First-principles data

* VMn2Tl3Se6 (space group C2/m): r2SCAN mean Bader charge (Tl) 0.55 e, mean Bader charge (Mn) 1.19 e, mean Bader charge (V) 1.38 e, mean Bader charge (Se) -0.90 e
* CuHf4P (1 0 1) surface (space group P4/mcc), 8.1 Å thick film: HSE06 work function 3.63 eV
* NbTaC2 (space group R3m): r2SCAN shear modulus 214 GPa, Young's modulus 523 GPa, Poisson ratio 0.22, density 10.9 g/cm³, hydrostatic bulk modulus 314 GPa, universal anisotropy index 0.04
* Sc4ZrN4 (space group I4/m): r²SCAN, quasi-harmonic to first order mean linear thermal expansion at 300 K by r2SCAN 7.2 10⁻⁶/K, mean linear thermal expansion from 300 to 1000 K by r2SCAN 8.5 10⁻⁶/K, mean Grüneisen parameter at 300 K by r2SCAN 1.45, thermal pressure coefficient at 300 K by r2SCAN 3.68 MPa/K
* TaLiSe3 (space group C2): r2SCAN formation energy -1.02 eV per atom
* Pt2SrSb2 (1 0 1) surface (space group P4/nmm), top layer half a layer of Sr, then half a layer of Sr and PtSb: r2SCAN work function 2.94 eV
* SnPd7P2Te2 (space group I4/mmm): r2SCAN width of hyperbolic range 0.42 eV, mean interband ε2 from 800 to 2500 nm 38
* SnNi2As (space group Pmmn): r2SCAN absorption of a small sphere in water (400 to 700 nm) 18 μm²/μm³, absorption of a small sphere in water (700 to 1350 nm) 5.8 μm²/μm³
* BeNaSb (space group P63/mmc): HSE06 calculated band gap 1.48 eV
* Lu3Zr (space group Pm-3m): r2SCAN density of states within about 0.2 eV of the Fermi level 1.460 states/eV per atom, Drude plasma energy (mean over directions) 2.980 eV, resistivity times mean free path, ρλ (mean over directions) 13.55 10⁻¹⁶ Ω m²
* AlScY2N (space group P4/mmm): r2SCAN colour CIELAB (L*) 78, colour CIELAB (a*) 0.00, colour CIELAB (b*) 3, colour CIELAB (C*) 3
* Pd2BaSb2, slab cut parallel to the (100) plane, ~7 Å thick, outermost Pd replaced by Ni: vdW-DF3-opt1 density of states within about 0.2 eV of the Fermi level 0.855 states/eV per atom